DFT results

Within optB88-vdW, iridarsenite (iridium diarsenide) is found to have a conventional cell volume (Z = 4) of 217.8 Å³. Ag1 Mo1 Ru2 in #123 was studied in r²SCAN, where its conventional cell volume equals 60.27 Å³, its number of formula units Z equals 1 and its volume per atom equals 15.07 Å³. Ca1 Mg1 Zn1 in #38 was studied in r²SCAN, where its conventional cell volume (Z = 8) equals 569.0 Å³. Within GGA-PBEsol, Ti4NbV3Si4 in I-42m is found to have a conventional cell volume (Z = 2) of 350.3 Å³. Within r2SCAN+rVV10, Ga5 Rb1 in #31 is found to have a conventional cell volume of 286.0 Å³ and a number of formula units Z of 2. ordered Cs0.25Rb0.75SnI3 in #204 was studied in r2SCAN+rVV10, where its conventional cell volume equals 1806 Å³ and its number of atoms in the cell equals 40. LaScNi2Sn2 in P-3m1 was studied in OFR2, where its conventional cell volume (Z = 1) equals 122.8 Å³. Within r²SCAN, Mo3 Nb2 Ta1 in #99 is found to have a conventional cell volume (Z = 1) of 100.1 Å³. As2 Cu2 O2 S1 Se1 in #99 was studied in LDA, where its conventional cell volume equals 109.7 Å³ and its number of formula units Z equals 1. As1 K1 Se2 in #40 was studied in r2SCAN+rVV10, where its conventional cell volume (Z = 4) equals 534.4 Å³. TiCl4 (titanic chloride) in #121 was studied in r2SCAN+D3(BJ), where its conventional cell volume (Z = 2) equals 294.2 Å³. La2S3 in P-3m1 was studied in GGA-PBEsol, where its conventional cell volume equals 127.8 Å³, its number of atoms in the cell equals 5 and its volume per atom equals 25.55 Å³. As1 S2 Zr6 in #58 was studied in r²SCAN, where its conventional cell volume (36 atoms) equals 691.9 Å³ and its volume per atom equals 19.22 Å³. Within r²SCAN, N3 Pu1 U2 in #71 is found to have a conventional cell volume of 178.4 Å³ and a number of atoms in the cell of 12. Fe3 Pt8 in #12 was studied in r²SCAN, where its conventional cell volume (22 atoms) equals 322.3 Å³. Within r²SCAN, Li7 O6 Sb1 in #146 is found to have a conventional cell volume (hexagonal axes) of 385.1 Å³ and a number of atoms in the cell of 42.